DFT results

Calculations on Sc6PS5 (space group C2/m) with DFT-r2SCAN yield an interband ε2 (0.5 eV) of 99, an interband ε2 (0.75 eV) of 19, an interband ε2 (1 eV) of 7.0, an interband ε2 (1.25 eV) of 3.7, an interband ε2 (1.5 eV) of 2.6 and an interband ε2 (2 eV) of 2.1.